* scheelite calcium tungstate: r2SCAN meta-GGA conventional cell volume 311.8 Å³, number of formula units Z 4
* magnesium tetraboride (MgB₄) [Pnma, #62]: vdW-DF-cx volume of the conventional unit cell 179.0 Å³, number of formula units Z 4
* PHF₂ [P2₁2₁2₁, #19]: PET-OMat-S+D3(BJ) (machine-learned potential) cell volume V (16 atoms) 206.0 Å³
* ZrBe₁₂ [I4/mmm, #139]: r2SCAN meta-GGA unit cell volume 235.6 Å³, number of atoms in the cell 26, volume per atom 9.060 Å³
* CsSn₄S₈ [R3̄m, #166]: r2SCAN meta-GGA conventional cell volume (hexagonal axes) 1266 Å³, number of formula units Z 3, volume per atom 32.47 Å³
* AgPtF₆ [P1̄, #2]: r2SCAN meta-GGA conventional cell volume 108.9 Å³, number of formula units Z 1
* Bi3SbNb4O16 [P1]: DFT (PBEsol) (remark: doubtful: the cell isn't fully relaxed) unit cell volume (24 atoms) 323.9 Å³
* ZnInGa₂As₃Te [Cmc2₁, #36]: r²SCAN+rVV10 conventional cell volume 807.7 Å³, number of atoms in the cell 32
* LaSiI [P3̄m1, #164]: optB86b-vdW unit cell volume 181.1 Å³, number of atoms in the cell 6
* Y₅Bi₃Br₆ [P31m, #157]: DFT (PBE) volume of the unit cell (14 atoms) 521.6 Å³
* NbTi₃Ge₂ [I4mm, #107]: HSE06 hybrid DFT cell volume V 193.2 Å³, number of formula units Z 2
* vanadium arsenide (VAs) [P6̄m2, #187]: r2SCAN meta-GGA cell volume 29.98 Å³, number of atoms in the cell 2
* KMg2BiTe [Pnma]: HSE06+D3 volume of the unit cell 627.8 Å³, number of atoms in the cell 20, volume per atom 31.39 Å³
* Ti₄Pt₂Si₃Ge [Amm2, #38]: r2SCAN meta-GGA unit-cell volume (20 atoms) 298.9 Å³
* Cs₂SH₂Br₄ [I4/mmm, #139]: r2SCAN meta-GGA unit-cell volume 587.9 Å³, number of formula units Z 2, volume per atom 32.66 Å³
* Bi₄O₄TeSe [Cmmm, #65]: r2SCAN meta-GGA cell volume (20 atoms) 391.3 Å³, volume per atom 19.57 Å³
* AgMo(PO₄)F₂ [P2₁/c, #14]: r²SCAN+rVV10 unit-cell volume 453.2 Å³, number of atoms in the cell 36, volume per atom 12.59 Å³
* MgAl2Te4 [I-4]: r²SCAN+rVV10 conventional cell volume 452.2 Å³, number of atoms in the cell 14
* LiRhS2 [P-3m1]: r2SCAN meta-GGA unit cell volume 62.57 Å³, number of atoms in the cell 4
* La₂CAt₂ [P3̄m1, #164]: rev-vdW-DF2 unit cell volume 162.8 Å³, number of atoms in the cell 5, volume per atom 32.56 Å³
* Al6PAs4Sb [Pmm2]: OFR2 cell volume V (Z = 1) 279.4 Å³
* BaCoV₂O₈ [P3̄, #147]: r²SCAN+U unit cell volume (Z = 1) 162.8 Å³
* ZrRuSiN [R3m]: r2SCAN meta-GGA unit cell volume (hexagonal axes, 12 atoms) 173.3 Å³, volume per atom 14.44 Å³
* dibarium nitride (Ba₂N) [R3̄m, #166]: DFT (PBEsol) volume of the unit cell (hexagonal axes, Z = 3) 302.2 Å³